First-principles data

Calculations on copper mercury iodide (Cu3HgI3) [C2/m] with r²SCAN+rVV10 yield a ρ_calc of 6.04 g/cm³, a formation energy ΔE_cp relative to the most competing phases of 113 meV per atom and an atomisation energy per atom of 2.58 eV per atom.
With a learned potential, we obtain for glassy Si0.86Ta0.14O1.45N0.41 a volumetric mass density of 3.204 g/cm³, an atomic number density of 70.437 atoms/nm³ and a coordination number averaged over all cations of 4.116.
Calculations on half-Heusler TiIrSb [F-43m] with DFT (r2SCAN) yield a ρ_calc of 10.40 g/cm³ and an atomisation energy per atom of 5.72 eV per atom.
Calculations on glassy Ge35Sb35Se30 with r²SCAN+rVV10 (remark: a learned potential made the glass) yield a density d of 5.39 g/cm³.
With DFT (r2SCAN), we obtain for the Pt-Cu-Be compound Pt2CuBe [P4/mmm] a ρ_calc of 15.50 g/cm³, a formation energy ΔE_cp relative to the most competing phases of 0 meV per atom, an atomisation energy per atom of 5.26 eV per atom and an electronic DOS g(E_F) of 0.32 per eV per atom.
With DFT (r2SCAN), we obtain for barium hafnium tantalum oxide (Ba4Hf2TaO10) [I4/mmm] a ρ_calc of 8.02 g/cm³, a formation energy ΔE_cp relative to the most competing phases of 25 meV per atom, an atomisation energy per atom of 6.77 eV per atom and an electronic DOS g(E_F) of 0.16 per eV per atom.
Calculations on the Ru-Pt-Ag-Al compound RuPtAgAl3 [Amm2] with DFT (r2SCAN) yield a ρ_calc of 9.077 g/cm³, a mean nearest-neighbour distance of 2.541 Å, an a of 4.046 Å, a unit cell dimension b of 4.125 Å, a unit-cell parameter c of 10.63 Å and a mean bond length between the Ag site and its 12 nearest neighbours of 2.769 Å.
With DFT (r2SCAN), we obtain for LaSi2N3 [P21/c] (no spin) a ρ_calc of 4.72 g/cm³ and an atomisation energy per atom of 5.97 eV per atom.